Calculated properties

rubidium copper hafnium selenide Rb2Cu2HfSe4 [C2/m] by r²SCAN+rVV10 -> electric field gradient (EFG) V_zz at rubidium nuclei -4.32 ×10²¹ V/m², EFG asymmetry (Rb) 0.08, magnitude of the Rb quadrupole coupling constant 13.9 MHz, highest ν_NQR(Rb) 6.98 MHz, electric field gradient (EFG) V_zz at copper nuclei 1.38 ×10²¹ V/m², EFG asymmetry (Cu) 0.85
scandium vanadium oxide ScVO3 [R-3] by r²SCAN+U -> pressure coefficient of the band gap dE_g/dP -10.2 meV/GPa, computed V(dE_g/dV) 2.07 eV, computed change in the smallest direct energy gap per unit volumetric strain 1.84 eV, normalized volume derivative of the magnetic moment, (V/M)(dM/dV) 0.11, bulk modulus −V(∂P/∂V) 202 GPa